Computed values

- LaNi3 [R-3m]: r²SCAN+rVV10 volume of the unit cell (hexagonal axes, 36 atoms) 533.2 Å³
- LaRuPb [P4/nmm]: r²SCAN volume of the unit cell (6 atoms) 157.0 Å³, volume per atom 26.17 Å³
- alpha-WO3 [P4/nmm, #129]: GGA-PBE volume of the unit cell 112.9 Å³, number of atoms in the cell 8
- LaScRu [P4/nmm, #129]: HSE06 volume of the unit cell (6 atoms) 139.9 Å³
- SiMoN2F4 [Amm2]: PBE+D3(BJ) volume of the unit cell (16 atoms) 232.3 Å³
- PbCaZr2O6 [P4/mmm]: SevenNet-0 (machine-learned potential) volume of the unit cell (Z = 1) 146.2 Å³
- GaAlNAs [Pmm2]: PET-OMat-S (machine-learned potential) volume of the unit cell 66.27 Å³, number of formula units Z 1, volume per atom 16.57 Å³
- NiPtAl12 [P-1]: r²SCAN+rVV10 volume of the unit cell 210.5 Å³, number of formula units Z 1, volume per atom 15.04 Å³
- LiBS2 [I-42d, #122]: MACE-MPA-0 (machine-learned potential) volume of the unit cell 237.8 Å³, number of formula units Z 4
- Au3Ag4 [Immm, #71]: SevenNet-l3i5 (machine-learned potential) volume of the unit cell 253.1 Å³, number of formula units Z 2
- CrFe4Al3 [P4/mmm, #123]: r²SCAN volume of the unit cell 97.52 Å³, number of formula units Z 1
- ordered Si0.5Ge0.5 [Imm2, #44]: GGA-PBEsol volume of the unit cell 179.8 Å³, number of atoms in the cell 8, volume per atom 22.48 Å³
- VCr3B2 [Fmm2, #42]: rVV10 volume of the unit cell 233.9 Å³, number of formula units Z 4
- ordered AlSb0.5As0.5 [P3m1, #156]: GGA-PBEsol volume of the unit cell (4 atoms) 104.0 Å³
- V2Nb2Ge3 [R-3m, #166]: MACE-MPA-0 (machine-learned potential) volume of the unit cell (hexagonal axes) 354.1 Å³, number of atoms in the cell 21, volume per atom 16.86 Å³
- L12 ScAl3: r²SCAN volume of the unit cell (Z = 1) 68.33 Å³